At the r2SCAN level, UCu2Na3S6 (C2/m) shows a formation energy of -1.05 eV atom⁻¹. At the r2SCAN with spin–orbit coupling level, valence-band holes in InLaS3 (Pnma) (remark: The undoped crystal's own electrons and holes change the coefficient by 10 μV/K or more up to 10¹⁸ per cm³ at 900 K, and the second set's often at heavier doping and lower temperature too. Those values hang on the gap, and on giving electrons and holes the same relaxation time. r2SCAN usually makes a gap too narrow. HSE06 gives these bands a gap of 1.79 eV) shows a Seebeck coefficient S at T = 600 K and doping concentration 1e+18 cm⁻³ of 712 μV K⁻¹, a Seebeck coefficient S at T = 600 K and doping concentration 1e+19 cm⁻³ of 514 μV K⁻¹, a Seebeck coefficient S at T = 600 K and doping concentration 1e+20 cm⁻³ of 317 μV K⁻¹ and a Seebeck coefficient S at T = 600 K and doping concentration 1e+21 cm⁻³ of 126 μV K⁻¹. At the r2SCAN level, AlGa2Zn8 (C2/m) (remark: metallic, and in good metals electrons carry most of the heat) shows a K/G of 2.79, a P-wave velocity VP of 3.97 km s⁻¹, a transverse sound velocity of 1.95 km s⁻¹, a Debye-averaged speed of sound of 2.19 km s⁻¹, a θ_Debye of 262 K and a minimum lattice thermal conductivity κ_min of 0.71 W m⁻¹ K⁻¹. According to r2SCAN, Mg6In5Sb (P2/m) has a real part of the dielectric constant at a wavelength of 633 nm of -20 and an imaginary permittivity ε″ at 633 nm of 23. At the LDA level, Mg2Zn2SeTe3 (P-4m2) shows a volume per atom of 28.1 Å^3/atom. At the r2SCAN level, RhMgGe2 (Cmcm) shows a shear modulus of 49.9 GPa, a Young's modulus (Y) of 130 GPa, a Poisson's ratio (μ) of 0.30, a volumetric mass density of 6.84 g/cm³, a bulk modulus −V(∂P/∂V) of 108 GPa and an AU of 0.67. According to rev-vdW-DF2, LiRbSe (P4/nmm) (+2.4% uniaxial strain parallel to [100]) has a strain energy per atom of 1.748 meV atom⁻¹ and a uniaxial tensile stress (negative in compression) of 0.870 GPa. At the r2SCAN level, Au8Cu2V (C2/m) shows a magnitude of ms(V) with SOC of 2.25 Bohr magnetons. According to r2SCAN, MoIrPt (Imm2) has a shear modulus of 168 GPa, a Young's modulus (Y) of 427 GPa, a Poisson's ratio (μ) of 0.27, a volumetric mass density of 18 g/cm³, a bulk modulus −V(∂P/∂V) of 312 GPa and an AU of 0.57. At the r2SCAN level, FeSr2H6 (Fm-3m) shows an electron density-of-states effective mass of 2.7 mₑ, an effective density of states in the conduction band at 300 K of 1.1e+20 per cm³, an energy separation to the next conduction band of 1.34 eV, a hole eff. mass of 26 mₑ, a m*_DOS,h of 39 mₑ and a hole effective density of states (Nv) at 300 K of 6.2e+21 per cm³. According to r2SCAN+rVV10, C13H21NO2S2 (P21) has an average C Bader charge of 0.03 e, an average H Bader charge of 0.08 e, an average O Bader charge of -1.28 e, an average N Bader charge of -1.41 e and an average S Bader charge of 0.99 e. According to r2SCAN, Fe5Si2B (I4/mcm) has a magnetization M of 0.00 Bohr magnetons per atom. At the r2SCAN level, La2CoNiSn4 (Amm2) (remark: metallic, and in good metals electrons carry most of the heat) shows a K/G of 1.95, a P-wave velocity VP of 4.14 km s⁻¹, a transverse sound velocity of 2.29 km s⁻¹, a Debye-averaged speed of sound of 2.55 km s⁻¹, a θ_Debye of 264 K and a minimum lattice thermal conductivity κ_min of 0.59 W m⁻¹ K⁻¹. According to r2SCAN with spin–orbit coupling, valence-band holes in Al2O3 (C2/m) has a Seebeck coefficient S at T = 900 K and doping concentration 1e+18 cm⁻³ of 776 μV K⁻¹, a Seebeck coefficient S at T = 900 K and doping concentration 1e+19 cm⁻³ of 578 μV K⁻¹, a Seebeck coefficient S at T = 900 K and doping concentration 1e+20 cm⁻³ of 380 μV K⁻¹ and a Seebeck coefficient S at T = 900 K and doping concentration 1e+21 cm⁻³ of 186 μV K⁻¹. According to r2SCAN, Ir3InTe5 (P2/m) has an In 5s contribution to N(EF) in states per eV per In atom of 0.008, an In 5p contribution to N(EF) in states per eV per In atom of 0.13, an Ir 5d contribution to N(EF) in states per eV per Ir atom of 0.27, a Te 5s contribution to N(EF) in states per eV per Te atom of 0.034 and a Te 5p contribution to N(EF) in states per eV per Te atom of 0.16. At the PET-MAD-S 1.6 (machine-learned potential) level, Sn3Sc8GeN2 (Amm2) shows a volume per atom of 19.9 Å^3/atom. According to r2SCAN with HSE06 band edges, a lanthanum substitutional on calcium in K2NiF4-type Ca2SiO4 (I4/mmm) (under the most favorable growth conditions for the defect) (remark: further charges may be stable) has a formation energy at the VBM for charge state +1 of -2.94 eV and a formation energy at the VBM for charge state -1 of 8.52 eV. According to r2SCAN+rVV10, MgSb2F12 (P-1) has an in-plane conduction-band effective mass of 0.80 mₑ, an electron density-of-states effective mass of 0.79 mₑ, an effective density of states in the conduction band at 300 K of 1.7e+19 per cm³, an energy separation to the next conduction band of 0.96 eV, a hole eff. mass of 19 mₑ and an effective hole mass in the layer plane of 14 mₑ. According to HSE06, Sb2TeSe2 (Pnma) has a calculated Eg of 0.36 eV. According to r2SCAN, Co2EuP2 (I4/mmm) has a formation energy of -0.91 eV atom⁻¹. At the r2SCAN+U level, CrZnAgF6 (P-31c) (temp. 300 K) shows a third-order force as a percentage of the second-order force for classical thermal displacements of 20, a Γ_4ph as a percentage of Γ_total for heat-carrying phonons of 17 and a percentage contribution of tunneling to thermal conductivity of 20. According to PBEsol, CrC2 (P6/mmm) (remark: not the ground state) has a lowest optical phonon frequency at Γ (imaginary shown as negative) of -588.9 cm-1. According to HSE06, Cr5B3 (I4/mcm) (+2.25% shear deformation between [001] and [100]) has a density of states within about 0.4 eV of the Fermi energy of 0.518 states/eV per atom, a strain energy per atom of 3.326 meV atom⁻¹ and a shear stress of 5.343 GPa. At the HSE06 level, MnCaKBr5 (C2/c) shows a max abs(m) in Mn atomic spheres of 4.43 Bohr magnetons.